Task: estimate the DFT (PBEsol) result for Pd6AlSb [Cmmm] (remark: doubtful: it relaxed to a cell whose proportions differ from the given one's by over 8%).
Answer: unit cell volume 721.9 Å³ and number of formula units Z 6

Q: What does vdW-DF-C09 give for monoclinic Ge1 I2 La2 [C2/m]?
A: The volume of the conventional unit cell (Z = 2) is 360.9 Å³.

Q: What does DFT (PBEsol) give for hexagonal Cu1 In6 Sb2 [P-62m]?
A: The conventional cell volume (9 atoms) is 219.7 Å³ and the volume per atom is 24.41 Å³.

Q: What does DFT (r2SCAN) give for monoclinic In2 N5 Sc2 Y1 [C2/m]?
A: The unit-cell volume (Z = 4) is 503.8 Å³ and the volume per atom is 12.59 Å³.

Task: estimate the DFT (PBEsol) result for trigonal C5 Si7 [P3m1].
Answer: cell volume V 140.5 Å³, number of formula units Z 1 and volume per atom 11.71 Å³

Q: What does DFT (LDA) give for hexagonal Pd1 Si1 Zr1 [P-62m]?
A: The unit cell volume is 142.6 Å³ and the number of formula units Z is 3.

Q: What does DFT (r2SCAN) give for monoclinic B2 F7 Na1 [C2]?
A: The unit-cell volume is 274.0 Å³ and the number of atoms in the cell is 20.

Q: What does SevenNet-l3i5 (machine-learned potential) give for orthorhombic Al1 O6 Pb2 Ta1 [Amm2]?
A: The conventional cell volume is 251.8 Å³ and the number of formula units Z is 2.

Q: What does DFT (PBE) give for hexagonal Sb6 V6 Zr1 [P6/mmm]?
A: The cell volume V (13 atoms) is 236.9 Å³.

Task: estimate the DFT (r2SCAN) result for Sr3Y5Pt8 [Pm-3m].
Answer: unit-cell volume 354.2 Å³ and number of atoms in the cell 16

Task: estimate the PET-OMat-S (machine-learned potential) result for orthorhombic As2 Ga1 In2 P1 [Imm2].
Answer: conventional cell volume (Z = 2) 317.8 Å³

Task: estimate the DFT (PBEsol) result for Pd4Cu3Ag2 [Immm].
Answer: unit cell volume 252.5 Å³ and number of formula units Z 2